First-principles data

r²SCAN+U gives orthorhombic LiCoGeO4 (Imma, #74) an average Bader charge of Li of 0.90 e, an average Bader charge of Co of 1.50 e, an average Bader charge of Ge of 2.49 e and an average Bader charge of O of -1.22 e.
r²SCAN gives rhombohedral Li2NpZrO6 (R3, #146) a distance to the convex hull of 53 meV atom⁻¹, a cohesive energy of 6.04 eV atom⁻¹, a theoretical density of 6.23 g/cm³ and an E_form (SOC) of -3.045 eV atom⁻¹.
HSE06 predicts that hexagonal Nb4TaC2N3 (P-6m2, #187) has a mean atomic volume of 10.9 Å³ per atom.
r²SCAN gives tetragonal NbPd6Al (P4/mmm, #123) a reflectance trough wavelength of 650 nm and a R at the reflectance dip of 59 %.
r²SCAN with HSE06 band edges gives the point defect Al_Zn in tetragonal ZnGa2Se4 (P-42m, #111) (defect formation energy minimized over growth conditions) an E_form at the VBM (q = +1) of -1.21 eV and an E_form at the VBM (q = 0) of 0.94 eV.
r²SCAN gives monoclinic Lu5Ir2 (C2/c, #15) a N(E_F) of 0.74 per eV per atom.
r²SCAN predicts that ZnSe (P42/mnm) has a calculated minimum direct energy gap of 2.01 eV. As measured, ZnSe (F-43m) has a band gap of 2.7 eV (bulk).
r²SCAN with spin–orbit coupling gives rhombohedral PdCr3Te8 (R-3m, #166) a magnetocrystalline anisotropy energy per unit volume of -0.78 MJ/m³, a magnetocrystalline anisotropy (MCA) of -0.52 meV per magnetic atom and a spin-only saturation magnetization μ₀M_s of 0.28 T.